Calculated properties

Q: What does DFT (r2SCAN) give for NiCoMnTiSb2 (No. 160)?
A: The conventional cell volume (hexagonal axes, 18 atoms) is 305.6 Å³.

Q: What does DFT (PBEsol) give for Y2CuGa intermetallic (No. 123)?
A: The volume of the conventional unit cell is 84.40 Å³ and the number of formula units Z is 1.

Q: What does PET-OMAD-S (machine-learned potential) give for the cesium mercury bromide CsHgBr3 (No. 221)?
A: The unit cell volume is 169.3 Å³ and the number of formula units Z is 1.

Q: What does r2SCAN+rVV10 give for the yttrium cobalt gallium telluride YCoGaTe5 (No. 2)?
A: The cell volume V (Z = 4) is 962.9 Å³ and the volume per atom is 30.09 Å³.